Computed values

At the r²SCAN+rVV10 shifted to the HSE06 gap level, C16H20Cu2MgN2O22 (space group P-1) shows an index of refraction at 589 nm along a principal axis tilted 52° from b of 1.49, a refractive index n for 589 nm light polarised at 22° to the c axis of 1.90 and an index of refraction at 589 nm along a principal axis tilted 38° from b of 2.04. At the DFT (r2SCAN) level, GaMo3O6 (space group C2/m) (remark: the magnetic order is undecided) shows a net spin moment of 0.02 μB per atom.